Computed values

crystal	space group	system	method	remark	result	observed
YBiOS2	#46	-	r2SCAN	without LO-TO splitting	highest Γ-point phonon frequency 522 cm⁻¹	-
C15 HfZn2	#227	-	optB86b-vdW	-	spin moment of hafnium 0.36 Bohr magnetons	-
Mn3CoSi4	#146	-	r2SCAN	-	ratio of the two largest principal plasma energies (smaller/larger) 1; integrated solar absorptance A_sol of an optically flat surface 51 %; light transmittance τv of a layer of thickness 10 nm under daylight illumination 25 %; plasmonic figure of merit −ε′/ε″ at 633 nm 0.00; reflectance (633 nm) 47 %; variation of reflectance R with polarisation at 633 nm 3 points	-
YCoZn11	#12	-	r2SCAN	-	resistivity–mean free path product along the worst axis 38.2 ×10⁻¹⁶ Ω m²	-
NiAl3	#47	-	v2-sregTM	-	N(E) within ~0.2 eV of EF 0.408 states/eV per atom; average band velocity magnitude at EF 7.186 10⁵ m/s	-
zircon LuVO4	-	+3% biaxial strain in (001), no Poisson relaxation	mTASK	-	theoretical band gap 4.18 eV	unstrained LuVO4 (I41/amd): band gap = 3.8 eV (single crystal)
Cs2CdTe2(100) surface	#72	-	r2SCAN+rVV10	-	γ_surf 0.25 J/m^2	-
In5S8	F-43m	(111) surface, ending in half a plane of In over 3 S	r2SCAN	-	workfunction 5.40 eV	-